[r2SCAN and r2SCAN+rVV10] half-Heusler ThRhSb: maximum Pockels coefficient r_max = 0.96 pm/V, largest EO figure of merit n³r = 73.0 pm/V, highest n³r normalized by the relative permittivity in the field direction = 2.89 pm/V, refractive index n = 4.24
[r2SCAN] Sc2Si3 in Fdd2: real part of the dielectric function at 633 nm = 1.2, imaginary part of the relative permittivity at 633 nm = 26
[r2SCAN+U+rVV10] Ti3SeBr7 in P3: Bader partial charge averaged over Ti sites = 1.75 e, Bader partial charge averaged over Se sites = -0.96 e, Bader partial charge averaged over Br sites = -0.61 e
[r2SCAN] NiIr2 in Immm: elastic modulus c44 = 194 GPa, elastic modulus c55 = 126 GPa, elastic modulus c66 = 220 GPa
[r2SCAN] PdPtGa2 in P21: calculated Eg^SOC = 0.00 eV
[LDA] GaAl2As3 in C2221 (remark: doubtful: it includes the strain energy of another functional's geometry): heat of formation = -0.4 eV per atom
[r2SCAN+rVV10 with HSE06 band edges] rhombohedral NdAlO3(10-14)/cubic KHgF3(110) heterointerface (remark: 4f levels left out): valence band lineup (NdAlO3 measured from KHgF3) = 0.75 eV, conduction band lineup (NdAlO3 measured from KHgF3) = 4.26 eV
[r2SCAN+U] BaAg2MnO6 in P-1: heat of formation = -1.3 eV per atom